Calculated properties

HLE17 gives Au2GeTe3 (space group Imm2) a calculated band gap of 0.0 eV.
r2SCAN predicts that AuIn6Sn2 (space group P-62m) has a V/N of 26 A^3/atom.
r2SCAN+U gives Cu3Ni2RhO6 (space group C2/m) a net magnetization of 0.2 μ_B/atom.
r2SCAN gives Sr2CuZn4Si3 (space group P-4m2) an imaginary dielectric function ε_2 (interband only) at 3 eV of 16 and an imaginary dielectric function ε_2 (interband only) at 5 eV of 7.8.
r2SCAN+SOC predicts that MoSi2-type OsAl2 (remark: The undoped crystal's own electrons and holes change the coefficient by 10 μV/K or more up to 10¹⁸ per cm³ at 600 K and up to 10¹⁹ at 900 K, and the second set's often at heavier doping and lower temperature too. Those values hang on the gap, and on giving electrons and holes the same relaxation time. HSE06 gives these bands a gap of 1.05 eV) has an undoped Seebeck coefficient at room temperature of 430 μV/K, an undoped Seebeck coefficient at 600 K of 231 μV/K and an undoped Seebeck coefficient at 900 K of 167 μV/K.
rMS-RPBEl predicts that LiLuC2O6 (space group R-3) (+0.8% uniaxial strain along [0001]) has a V/N of 11 A^3/atom.
r2SCAN predicts that Hf2Ni4Cu (space group C2/m) has a net magnetization of 0.0 μ_B/atom.
r2SCAN with HSE06 band edges predicts that a substitutional fluorine impurity at the oxygen site in Sr4AlNbO8 (space group P21/c) (site 4e at 0.16 0.7 0.02, in the growth that favours it most) (remark: further charges may be stable) has a defect formation energy at mid-gap of -0.62 eV.
r2SCAN gives RhIr4Al5 (space group P4/mmm) an imaginary dielectric function ε_2 (interband only) at 3 eV of 12 and an imaginary dielectric function ε_2 (interband only) at 5 eV of 7.6.
r2SCAN predicts that hcp aluminum has an electric field gradient V_zz at Al of 0.11 ×10²¹ V/m², an asymmetry parameter of the electric field gradient at Al of 0.00, an abs(C_Q) for Al of 0.384 MHz and a frequency of the uppermost Al NQR line of 0.115 MHz.
r2SCAN with HSE06 band edges gives a substitutional promethium impurity at the lithium site in LiGeBO4 (space group I-4) (in the growth that favours it most) (remark: further charges may be stable) a defect formation energy of the +2 charge state for E_F at the valence band edge of -4.17 eV, a defect formation energy of the +1 charge state for E_F at the valence band edge of 0.69 eV and a defect formation energy of the 0 charge state for E_F at the valence band edge of 4.67 eV.
r2SCAN predicts that Ba2Pd4Sn3Ge (space group P-4m2) has an unscreened free-electron (Drude) plasma energy of 4.33 eV, a minimum Drude plasma frequency over polarization directions of 2.72 eV, an energy of the lowest-lying plasmon of 11.43 eV, a plasmonic quality factor −ε_1/ε_2 at 633 nm of 0.92, a solar-weighted absorptance of an optically thick sample of 35 % and a T_lum (film thickness 10 nm) of 46 %.
r2SCAN+U shifted to the HSE06 gap predicts that Sc7V9O24 (space group P1) has a calculated absorption edge offset above E_g of 0.05 eV, a direct optical absorption onset E_onset at 10 μm⁻¹ of 5.03 eV, a direct optical absorption coefficient α at λ = 589 nm of 0.00 per μm and an ideal PCE at 0.5 μm absorber thickness (direct transitions only) of 10.4 %.
PBEsol on HSE06 bands predicts that electron transport in beta-magnesium silicide (remark: The power factor isn't converged with the carriers' mesh of wavevectors) has a m*_DOS (all valleys, 300 K) of 0.59 m0, an effective DOS at room temperature of 1.1 ×10¹⁹ per cm³, a modelled thermoelectric power at 1 × 10¹⁸ carriers/cm³ and 300 K of -370 μV/K, a PF_max (model, 300 K) of 29 μW/(cm K²), a high-frequency dielectric constant ε_∞ of 14.0 and an ε_s of 21.8.
r2SCAN gives Zn2GaAsO6 (space group C2/c) an electron effective mass m* of 0.27 m0.
r2SCAN gives Y2GaAlGe (space group Pmmn) an electric field gradient V_zz at Y of -2.92 ×10²¹ V/m², an asymmetry parameter of the electric field gradient at Y of 0.52, an electric field gradient V_zz at Ga of 6.55 ×10²¹ V/m², an asymmetry parameter of the electric field gradient at Ga of 0.02, an abs(C_Q) for Ga of 27.1 MHz and a frequency of the uppermost Ga NQR line of 13.5 MHz.